Q: What does r2SCAN give for Mn₂FeGeO₇(OH) [Pm]?
A: The unit cell volume (13 atoms) is 115.7 Å³.

Task: estimate the PET-OMat-S+D3(BJ) (machine-learned potential) result for SiF₄ [I-43m].
Answer: unit cell volume 158.6 Å³, number of formula units Z 2 and volume per atom 15.86 Å³